* orthorhombic NdHfAl2 (No. 63): DFT-r2SCAN conventional cell volume (16 atoms) 370.4 Å³
* orthorhombic In2AlN2As (No. 44): DFT-PBEsol unit cell volume (Z = 2) 205.8 Å³
* tetragonal Mg2ScAu (No. 99): r2SCAN+SOC unit-cell volume 81.57 Å³, number of atoms in the cell 4
* Cu2CdHfO4 (I4mm): DFT-r2SCAN volume of the unit cell (Z = 2) 196.4 Å³, volume per atom 12.28 Å³
* rhombohedral In (No. 166): DFT-HSE06 volume of the unit cell (hexagonal axes, 9 atoms) 240.9 Å³
* rhombohedral Hg2Zn5STe6 (No. 160): DFT-PBE cell volume (hexagonal axes) 1266 Å³, number of atoms in the cell 42
* 2H epsilon-GaSe: PBE+D3(BJ) volume of the unit cell (Z = 4) 196.4 Å³
* trigonal Dy2CdO2(BH4)2Br2 (No. 147): r2SCAN+rVV10 unit cell volume 210.3 Å³, number of formula units Z 1, volume per atom 12.37 Å³
* monoclinic Y3PtSi3 (No. 12): DFT-r2SCAN volume of the conventional unit cell (28 atoms) 572.9 Å³
* orthorhombic CoPtCu (No. 44): DFT-r2SCAN unit cell volume 77.04 Å³, number of atoms in the cell 6, volume per atom 12.84 Å³
* AgSnSb (F-43m): PET-OMat-S (machine-learned potential) volume of the unit cell (12 atoms) 322.4 Å³
* TaZr4Zn3 (P4/mmm): PET-OMat-S (machine-learned potential) unit-cell volume 153.3 Å³, number of formula units Z 1
* tetragonal Zr2NbTe2 (No. 139): HSE06+D3(BJ) volume of the unit cell 220.4 Å³, number of atoms in the cell 10
* tetragonal HfZr4N5 (No. 87): revPBE cell volume 245.0 Å³, number of atoms in the cell 20, volume per atom 12.25 Å³
* orthorhombic PbSi5 (No. 44): PET-OMAD-S (machine-learned potential) cell volume (Z = 2) 271.2 Å³, volume per atom 22.60 Å³
* cubic ScZr3N4 (No. 221): DFT-r2SCAN cell volume 94.96 Å³, number of formula units Z 1
* monoclinic PtSeTe (No. 11): r2SCAN+rVV10 conventional cell volume (Z = 2) 137.7 Å³
* hexagonal Ti2CAs (No. 194): DFT-HSE06 volume of the unit cell 104.1 Å³, number of formula units Z 2
* tetragonal Ag2MgSiSe4 (No. 121): DFT-r2SCAN volume of the unit cell 402.7 Å³, number of atoms in the cell 16
* CdZn4STe4 (Imm2): DFT-PBEsol unit cell volume 560.3 Å³, number of formula units Z 2
* trigonal NaCu4Se4 (No. 164): DFT-PBEsol conventional cell volume (9 atoms) 169.6 Å³
* rock-salt RbH (No. 225): r2SCAN+D3(BJ) unit cell volume (Z = 4) 209.4 Å³
* orthorhombic Y3Si2C2 (No. 65): DFT-r2SCAN conventional cell volume 262.4 Å³, number of atoms in the cell 14
* cubic KBiS2 (No. 227): r2SCAN+rVV10 unit cell volume 1697 Å³, number of atoms in the cell 64, volume per atom 26.52 Å³
* rhombohedral CdHgS2 (No. 166): MACE-MPA-0 (machine-learned potential) conventional cell volume (hexagonal axes) 329.5 Å³, number of atoms in the cell 12, volume per atom 27.46 Å³
* Hf2Rh2In (P4/mbm): DFT-r2SCAN cell volume V 183.4 Å³, number of formula units Z 2
* Ga2TeSe2 (P1): DFT-r2SCAN conventional cell volume 276.1 Å³, number of formula units Z 2, volume per atom 27.61 Å³
* BaAl2HfO6 (I-42m): SevenNet-l3i5 (machine-learned potential) conventional cell volume (20 atoms) 219.2 Å³
* orthorhombic W3Se5S (No. 36): DFT-r2SCAN cell volume V 767.9 Å³, number of atoms in the cell 36, volume per atom 21.33 Å³
* Ni2PdNpO8 (Cmmm): r2SCAN+U conventional cell volume 266.2 Å³, number of formula units Z 2
* Ga3AlN4 (P3m1): DFT-r2SCAN unit cell volume 89.04 Å³, number of atoms in the cell 8
* Cu2SnGeAs4 (I-4): optPBE-vdW cell volume 381.3 Å³, number of formula units Z 2